Simulation summary

Formula  Symmetry  Case  Method  Result
VW2HfC4  #123  -  PET-MAD-S 1.6 (machine-learned potential)  c44 99.78 GPa; Poisson's ratio (Hill) 0.289; longitudinal wave velocity of the polycrystalline aggregate 6.149 km/s; isotropic aggregate VS 3.349 km/s; θD from the mean sound velocity 508.7 K
Eu2As2O7  #1  -  DFT (r2SCAN)  nearest-neighbour bond length d(As–O) 1.66 angstrom; nearest-neighbour bond length d(Eu–O) 2.35 angstrom
Co3(PO4)4  P21/c  -  hybrid DFT (HSE06)  largest magnitude of the magnetisation integrated over one Co-centred atomic sphere 3.12 μB; largest magnitude of the magnetisation integrated over one O-centred atomic sphere 0.42 μB
Zr2CAs  P63/mmc  -  DFT (r2SCAN)  Zr 4d partial density of states at the Fermi level per eV per Zr atom 0.78; C 2p partial density of states at the Fermi level per eV per C atom 0.13; As 4s partial density of states at the Fermi level per eV per As atom 0.011; As 4p partial density of states at the Fermi level per eV per As atom 0.29
ZnSr3N2O  #123  lattice parameters set to Ba3ZnN2O values  r²SCANh  theoretical band gap 1.42 eV
Ga2SrO4 (100)  #14  terminated by a half layer of O over a half layer of Sr, a half layer of O and O, from the bulk band edges  DFT (r2SCAN)  valence band maximum below the vacuum level 5.99 eV
GaNb2  #139  -  SevenNet-0 (machine-learned potential)  lowest optical phonon frequency at Γ (imaginary shown as negative) 105.6 cm-1
Pt3Ni  #123  -  DFT (PBEsol)  plasma frequency of the majority-spin carriers 5.2 eV; majority-spin DOS at EF 0.72 per eV per atom; λ (majority spin) 0.30; majority-spin transport electron-phonon coupling constant 0.34; ħω_p (minority spin) 5.2 eV